Formula  Space group  Functional  Result
RbYP4O12  P21/c  r²SCAN  E_hull 0.0 meV per atom; cohesive energy 5.59 eV/atom; density 3.38 g/cm^3
C7H5Cl2FN2O3  P-1  r²SCAN+rVV10  E_hull 223 meV per atom; cohesive energy 4.86 eV/atom; density 1.95 g/cm^3
K4YNp3O12 (potassium yttrium neptunium oxide)  C2/m  r²SCAN+U  E_hull 3 meV per atom; density 6.13 g/cm^3
Cs2Rb2BeSb2 (cesium rubidium beryllium antimonide)  R-3m  r²SCAN+rVV10  E_hull 6 meV per atom; cohesive energy 2.31 eV/atom; density 3.53 g/cm^3; formation energy E_f calculated with spin–orbit coupling (SOC) -0.498 eV/atom